DFT results

BiNiTaO₆ (space group P4₂nm); r2SCAN+U; modulus of rigidity: 79.5 GPa; elastic modulus: 207 GPa; Poisson coefficient: 0.30; D_calc: 8.39 g/cm³; K: 173 GPa; universal elastic anisotropy (A_U): 1.5